Simulation summary

Task: estimate the r2SCAN meta-GGA result for Pt₃AuB [C2/m, No. 12].
Answer: shear modulus G 45.7 GPa, Young's modulus E 128 GPa, transverse contraction ratio 0.40, mass per unit volume 18.1 g/cm³, hydrostatic bulk modulus 218 GPa and universal anisotropy factor AU 2.6